{"formula": "HfO2", "sg": "Pca21", "case": "Sr on Hf's site next to Ta on Hf's site", "xc": "r²SCAN", "metastable acceptor level (0/-) above Ev [eV]": 0.25, "metastable triple acceptor level (2-/3-) above Ev [eV]": 4.65}
{"formula": "rutile GeO2", "sg": "No. 136", "case": "H_{i}–N_{O} complex", "xc": "r²SCAN", "metastable double donor level (2+/+) above Ev [eV]": -0.99}
{"formula": "wurtzite AlN", "sg": "P63mc", "case": "interstitial H next to interstitial H", "xc": "r²SCAN", "metastable double donor level (2+/+) above Ev [eV]": 2.97, "metastable donor level (+/0) above Ev [eV]": 0.35, "metastable acceptor level (0/-) above Ev [eV]": 4.85, "metastable double acceptor level (-/2-) above Ev [eV]": 2.37}
{"formula": "β-Si3N4", "sg": "No. 176", "case": "Si_{N}–P_{Si} complex", "xc": "HSE", "remark": "P_Si–Si_N(0) can rearrange into a lower defect; P_Si–Si_N can rearrange into a lower defect", "metastable donor level (+/0) above Ev [eV]": 1.18, "metastable donor level (+/0) below Ec [eV]": 4.60}
{"formula": "MgO", "sg": "Fm-3m", "case": "Li on Mg's site next to interstitial H", "xc": "HSE", "metastable acceptor level (0/-) above Ev [eV]": 6.45, "metastable acceptor level (0/-) below Ec [eV]": 0.10, "metastable double acceptor level (-/2-) above Ev [eV]": 4.78, "metastable double acceptor level (-/2-) below Ec [eV]": 1.76}
{"formula": "GaN", "case": "F_{N}", "xc": "HSE", "metastable double donor level (2+/+) above Ev [eV]": 2.89, "metastable double donor level (2+/+) below Ec [eV]": 0.31, "metastable donor level (+/0) above Ev [eV]": 2.48, "metastable donor level (+/0) below Ec [eV]": 0.72}
{"formula": "θ-Al2O3", "sg": "C2/m", "case": "N on O's site next to a vacancy of O", "xc": "r²SCAN", "metastable donor level (+/0) above Ev [eV]": 3.12, "metastable acceptor level (0/-) above Ev [eV]": 3.06}
{"formula": "fluorite CaF2", "case": "Y_{Ca}–O_{F} complex", "xc": "r²SCAN", "remark": "the host may rearrange around O_F–Y_Ca(-2)", "metastable double acceptor level (-/2-) above Ev [eV]": 8.04}